{"formula": "a-Te68Sb24Ga8", "xc": "r2SCAN+D3", "remark": "a learned potential made the glass", "calculated E_g excluding tail states [eV]": 0.986}
{"formula": "a-Te50.8Se31.2As12Ge6", "xc": "r2SCAN+D3", "remark": "a learned potential made the glass", "calculated E_g excluding tail states [eV]": 1.102}
{"formula": "amorphous Ge24Sb23Te53", "xc": "HSE06", "remark": "a learned potential made the glass", "calculated E_g excluding tail states [eV]": 1.171}
{"formula": "amorphous Ge11Si10Te79", "xc": "HSE06", "remark": "a learned potential made the glass", "calculated E_g excluding tail states [eV]": 1.380}
{"formula": "a-Se41.4As19Te18.6Sb12Si9", "xc": "HSE06", "remark": "a learned potential made the glass", "calculated E_g excluding tail states [eV]": 1.915}